Calculated properties

[r2SCAN+rVV10] Zn2MnPd2O8 [C2/m]: cell volume V = 279.8 Å³, number of formula units Z = 2, volume per atom = 10.76 Å³